| formula | space group | theory | remark | result |
|---|---|---|---|---|
| Sr2Al2O5 (strontium aluminum oxide) | No. 46 | HSE06 | - | magnetic moment per formula unit 0.00 μB |
| LiMgSb (lithium magnesium antimonide) | No. 129 | r²SCAN+rVV10 | - | total magnetic moment 0.00 μB/formula unit |
| Ni2Hf3Si2O4 | No. 139 | r²SCAN | - | magnetic moment 0.00 μB/formula unit |
| CuO2Br | No. 166 | PBEsol | - | net magnetic moment per f.u. 0.43 Bohr magnetons |
| Y-Ni-Cu compound Y2Ni2Cu15 | No. 166 | r²SCAN | - | total magnetic moment 0.00 μB/formula unit |
| LuTaO4 (lutetium tantalum oxide) | No. 13 | HSE06 | - | net magnetic moment 0.00 μB/formula unit |
| antiperovskite MgNi3C | - | vdW-DF3-opt2 | - | magnetic moment 0.00 μB/formula unit |
| FeNi7B4 (iron nickel boride) | No. 35 | LDA | another spin order may be lower | magnetic moment per formula unit 1.95 μB |
| RuPtNi2Ge2 | P4mm | rSCAN | another spin order may be lower | magnetic moment 0.96 μB/formula unit |
| Mg5FeGeO8 | No. 71 | HSE06 | - | magnetic moment 0.00 μB/formula unit |
| Ti-Mn-Cu-Be compound TiMnCuBe3 | No. 160 | r²SCAN | - | total spin moment 1.97 μB per formula unit |
| Ca-Gd compound CaGd2 | No. 227 | PBE | - | total magnetic moment 0.00 μB per formula unit |
| RbNaHfF6 (rubidium sodium hafnium fluoride) | No. 129 | PBEsol | - | net magnetic moment per f.u. 0.00 Bohr magnetons |
| NaMgSF | No. 62 | r²SCAN | - | total spin moment per formula unit 0.00 μB |
| lanarkite-type Pb2MoO5 | - | r²SCAN | - | magnetic moment per formula unit 0.00 μB |
| Ni-Co-Cu compound Ni3Co2Cu | No. 164 | r²SCAN | - | total spin moment per formula unit 5.91 μB |
| Sc3AlO (scandium aluminum oxide) | No. 221 | PBE | - | magnetic moment 0.00 μB per formula unit |
| ErCoMnSi2 | I-4m2 | PBEsol | not the ground state | net magnetic moment per f.u. 4.35 Bohr magnetons |
| Y2C (yttrium carbide) | No. 164 | r²SCAN | - | total magnetization 0.00 μB per formula unit |
| Ca-Mn-Ga compound CaMn2Ga2 | No. 12 | r²SCAN | - | total spin moment 0.00 μB per formula unit |
| Tl2AgTaTe4 (thallium silver tantalum telluride) | No. 121 | r²SCAN+rVV10 | - | magnetic moment 0.00 μB/formula unit |
| InTaF8 | C2 | r²SCAN+rVV10 | - | total spin moment 0.00 μB/formula unit |
| Cu2CdTiTe4 (copper cadmium titanium telluride) | No. 111 | r²SCANh | - | net magnetic moment per f.u. 0.00 Bohr magnetons |
| Cu4Al7TiS16 (copper aluminum titanium sulfide) | No. 166 | r²SCAN | - | magnetic moment per formula unit 0.00 μB |